DFT results

LiTaIrAl (space group #216), temperature: 300 by HSE06 -> κL along c at 300 K (HSE06, phonon BTE) 41.25 W m⁻¹ K⁻¹
MgCd2O3 (space group #36), temperature: 300 by HSE06 -> κL along c at 300 K (HSE06, phonon BTE) 13.23 W m⁻¹ K⁻¹
Ag2BeSiS4 (space group I-4), temperature: 300 by HSE06 -> κL along c at 300 K (HSE06, phonon BTE) 1.42 W m⁻¹ K⁻¹
GaSbO4 (space group I41md), temperature: 300 by HSE06 -> κL along c at 300 K (HSE06, phonon BTE) 28.60 W m⁻¹ K⁻¹
CuBO2 (space group I-42d), temperature: 300 by HSE06 -> κL along c at 300 K (HSE06, phonon BTE) 8.36 W m⁻¹ K⁻¹
ordered Ga0.25Al0.75P (space group #156), temperature: 300, grain: 20 by HSE06 -> κL along c at 300 K (HSE06, phonon BTE) 38.31 W m⁻¹ K⁻¹